RuAs in P63/mmc | MACE-MPA-0 (machine-learned potential) | volume of the unit cell (Z = 2) 64.33 Å³
ordered Ge0.75Si0.25 in P-4m2 | r2SCAN+rVV10 | volume of the unit cell 87.40 Å³ | number of atoms in the cell 4
CuScBaSe3 in Cmcm | SevenNet-l3i5 (machine-learned potential) | volume of the unit cell (24 atoms) 588.5 Å³
Mo2AmO7F in P2/c | DFT (r2SCAN) | volume of the unit cell 341.4 Å³ | number of formula units Z 2
Ga2La8Ge in C2/m | DFT (r2SCAN) | volume of the unit cell (22 atoms) 676.5 Å³
Be4CuLi in F-43m | DFT (r2SCAN) | volume of the unit cell 219.1 Å³ | number of atoms in the cell 24
cubic ReK2Cl6 | MACE-MPA-0 (machine-learned potential) (remark: not the ground state) | volume of the unit cell 1049 Å³ | number of formula units Z 4
NaOCN in P2_1/c | DFT (PBE) | volume of the unit cell 235.5 Å³ | number of atoms in the cell 16
Ga2Rh3Hf in P-3m1 | DFT (r2SCAN) | volume of the unit cell (Z = 2) 176.9 Å³
ScRbCl4 in Pbcn | r2SCAN+rVV10 | volume of the unit cell 778.1 Å³ | number of formula units Z 4
WNi3Rh2 in Cmmm | DFT (r2SCAN) | volume of the unit cell (12 atoms) 149.4 Å³
CoRu3Hf4 in Pmmm | DFT-LDA (remark: doubtful) | volume of the unit cell 125.8 Å³ | number of formula units Z 1